First-principles data

orthorhombic ordered GaP0.2As0.2Sb0.6 (#44); DFT-PBEsol; bulk elastic modulus: 59 GPa